Calculated properties

## CoFe2V3(PO4)6 (space group P1)
r2SCAN+U results
electrons per atom (filled shells, P 3p): 1.0
band centre from the valence band top (filled shells, P 3p): -6.62 eV
electrons per atom (filled shells, O 2p): 5.0
band centre from the valence band top (filled shells, O 2p): -4.44 eV